r2SCAN+rVV10 gives KCuSnCl6 [#163] an unsigned quadrupole coupling constant (QCC) of Cl of 31.2 MHz and a highest Cl NQR frequency of 16.1 MHz.
r2SCAN gives Li2PrCoH8 [#164] an unsigned quadrupole coupling constant (QCC) of Co of 26.1 MHz and a highest Co NQR frequency of 5.58 MHz.